| Formula | Space group | Case | Theory | Longest In–X distance (X = first-shell neighbor) [angstrom] | Strain along the (001) plane normal [%] |
|---|---|---|---|---|---|
| In2Al2PAs3 | Cmm2 | +1.5% biaxial strain parallel to (001) | DFT-HSE06 | 2.623 | -1.561 |